Simulation summary

Within r2SCAN, Au3O4 (space group P21/c, no. 14) is found to have an average Au vibrational frequency ωav of 136 cm^-1 and an average O vibrational frequency ωav of 428 cm^-1.

Within r²SCAN+rVV10, BaCaMgP2 (space group Cmc21, no. 36) is found to have a spontaneous polarisation of 18.8 μC/cm², a switching energy barrier ΔE (upper limit) of 51.6 meV per atom, an upper limit on the depth of the polar energy well of 51.6 meV per atom, an upper bound on the ideal switching field of 27.2 MV/cm and an energy of the nonpolar reference structure relative to the polar phase of 51.6 meV per atom.